Crystal; Space group; System; Functional; Remark; Result
LiV3O6; P1, #1; -; r²SCAN+U; -; splitting between the top valence band and the next same-spin band 0.08 eV
LiSrAsO4; P61; -; r2SCAN; -; E_f -2.3 eV/atom
Sr5Sb3F; I4/mcm, #140; -; r²SCAN+rVV10; -; "shortest Sr–F bond length 2.47 angstrom; shortest Sr–Sb bond length 3.22 angstrom"
Ge–Sb–Se glass (18 at.% Ge, 42 at.% Sb and 40 at.% Se); -; -; r²SCAN+rVV10; a learned potential made the glass; "ρ 5.382 g/cc; Young modulus 28.386 GPa; average coordination number 2.870; bond length averaged over all bonds 2.653 angstrom; ΔE_f -0.068 eV/atom"
Lu3Pd5; Cmcm; -; r2SCAN; -; "Fermi-level DOS projected onto Lu 5d orbitals (per eV per Lu atom) 0.39; Fermi-level DOS projected onto Lu 4f orbitals (per eV per Lu atom) 0.001; Fermi-level DOS projected onto Pd 4d orbitals (per eV per Pd atom) 0.099"
C54 TiGe2; Fddd; (131) surface; BEEF-vdW, on RPBE's structures; -; CO adsorption energy (BEEF-vdW) -1.29 eV
Mg3Ga3Sn; Cmmm, #65; -; r2SCAN; -; density of electronic states at ε_F 0.30 per eV per atom
amorphous Mg0.7Be0.3O1 on 4H-SiC; -; -; r²SCAN with hybrid band edges; a learned potential made the glass; VBO (barrier for holes from the semiconductor into the insulator) 2.76 eV